Calculated properties

compound & symmetry & method & constant-volume heat capacity at 50 K [J/(mol K)] & constant-volume heat capacity at 100 K [J/(mol K)] & constant-volume heat capacity at 200 K [J/(mol K)] & constant-volume heat capacity at 298 K [J/(mol K)] & constant-volume heat capacity at 600 K [J/(mol K)] & constant-volume heat capacity at 1000 K [J/(mol K)] \\
\hline
Na3ErCl6 & P2_1/c & r2SCAN+rVV10 & 93 & 173 & 224 & 237 & 246 & 248 \\
NH4TcO4 & I4_1/a & r2SCAN+rVV10 & 35 & 71 & 114 & 136 & 175 & 203 \\